intermetallic Au$_3$Zn$_4$Ga (P4/mmm)
functional: r²SCAN
PDOS(E$_F$) of gold 5d orbitals per eV per atom of Au: 0.063
PDOS(E$_F$) of zinc 3d orbitals per eV per atom of Zn: 0.008
PDOS(E$_F$) of gallium 4s orbitals per eV per atom of Ga: 0.12
PDOS(E$_F$) of gallium 4p orbitals per eV per atom of Ga: 0.40